First-principles data

Within derived from Berry phases for the Born charges (r2SCAN+U+rVV10), orthorhombic YMoO3 [Pnma] is found to have a largest principal Born charge of Mo of 3.54 e.